Simulation summary

## HgZn3Te4 (R3m)
Stillinger-Weber (force field) results
mean atomic volume: 30 Å³/atom

## La4MgIn2 (R-3m)
r2SCAN results
worst-axis resistivity scaling figure of merit ρ_0 × λ: 118 ×10⁻¹⁶ Ω m²

## Rb2U3NpO12 (C2/m)
r2SCAN+U results
hull distance: 55 meV/atom
theoretical density: 6.10 g/cm3

## Ba2Ag4InGa3 (P-4m2)
r2SCAN results
bandwidth of hyperbolic dispersion: 0.00 eV
average interband ε₂ between 800 and 2500 nm: 36

## SnW2MoS8 (Pmm2), phosphorus-on-sulfur substitution (P_S) (next to 1 Mo and 2 W), substituted fraction x = 1/16
BEEF-vdW results
D(E) averaged from about 0.4 eV below to about 0.4 eV above E_F: 0.299 states/eV per atom

## YBiSe3 (P21/m), tin-on-bismuth substitution (Sn_Bi), under the most favorable growth conditions for the defect
r2SCAN+rVV10 with HSE06 band edges results
energy of formation for net charge +1 with the electron chemical potential at the VBM: -0.27 eV
energy of formation for net charge 0 with the electron chemical potential at the VBM: 0.37 eV
energy of formation for net charge -1 with the electron chemical potential at the VBM: 1.29 eV

## Cu2GaAlSe2S2 (C2), fluorine-on-sulfur substitution (F_S)
r2SCAN with HSE06 band edges results
(+1/-1) level relative to the valence band maximum: 1.26 eV
(+1/-1) level's depth below the conduction band minimum: 0.91 eV

## K3RhCl6 (P21/c)
r2SCAN with spin–orbit coupling results
valence-band spin splitting: 0.00 meV
valence-band spin-splitting constant: 0.00 eV Å
spin-splitting energy ΔE (CB): 0.00 meV
spin-splitting coefficient α for conduction electrons: 0.00 eV Å

## Co5Ni3Pt2 (Amm2)
EAM (force field) results
bulk modulus B_0: 200 GPa

## InGaZnO4 (P2/m), oxygen–zinc divacancy (V_O–V_Zn), modeled as an ordered alloy
HSE06 results
remark: the host may rearrange around v_Zn(0)
E_b (neutral defects, positive if bound): 4.70 eV

## La2NiRuO6 (P21/c)
PBEsol+U results
static k value: 22

## Ga4VO8 (C2/m)
r2SCAN+U results
hull distance: 0.0 meV/atom
theoretical density: 5.31 g/cm3

## CsBC3BrF9 (P213)
r2SCAN results
F_vib(50 K): 86 meV/atom
F_vib(100 K): 82 meV/atom
F_vib(200 K): 66 meV/atom
F_vib(298 K): 43 meV/atom
F_vib(600 K): -58 meV/atom
F_vib(1000 K): -243 meV/atom

## C12H14N2NiO8 (P-1)
r2SCAN+rVV10 results
hull distance: 133 meV/atom
energy of cohesion: 4.96 eV/atom
theoretical density: 1.89 g/cm3

## zircon-type TbPO4, chlorine-on-oxygen substitution (Cl_O)
HSE06 results
remark: 4f levels left out
(+1/-1) level relative to the valence band maximum: 4.53 eV
(+1/-1) level's depth below the conduction band minimum: 3.35 eV

## Ba3AlO4F (Pnma), (010) surface, top layer Ba, then O
r2SCAN results
outward shift δz of outer Ba atoms with respect to mid-slab: -0.14 angstrom

## LiCdCl3 (Cmc21), lattice fixed to that of LiZnCl3
vdW-DF-C09 results
average electron effective mass: 0.47 m0

## Na2PdSeS (Cmc21)
r2SCAN results
hull distance: 5 meV/atom
energy of cohesion: 3.32 eV/atom
theoretical density: 4.11 g/cm3

## Ag8Cu, film with its surfaces parallel to the (100) planes, ~9 Å thick ({731} of the parent cubic lattice)
HSE06 results
D(E) averaged from about 0.2 eV below to about 0.2 eV above E_F: 0.219 states/eV per atom

## Ni3V2O8 (Cmce), (010) surface, ending in half a plane of O over NiVO2, from the bulk band edges
r2SCAN+U results
surface ionisation energy: 8.0 eV

## BaYb2NiO5 (Immm)
r2SCAN+U results
5p-projected electron count per Ba site in the occupied bands: 5.8
normalized first moment of the occupied Ba 5p projected density of states about the VBM: -11.83 eV
5d-projected electron count per Yb site in the occupied bands: 1.2
normalized first moment of the occupied Yb 5d projected density of states about the VBM: -3.32 eV
4f-projected electron count per Yb site in the occupied bands: 13.1
normalized first moment of the occupied Yb 4f projected density of states about the VBM: -1.81 eV

## LaRhAl4Si2 (P4/mmm)
HSE06 results
lowest zone-centre optic mode frequency (negative when imaginary): 91.83 1/cm

## Ti8CN2 (C2/m)
r2SCAN results
average interband ε₂ between 800 and 2500 nm: 35

## Mo0.25Nb0.75Se2 (P63/mmc), random-alloy phase
r2SCAN+rVV10 results
mean atomic volume: 22 Å³/atom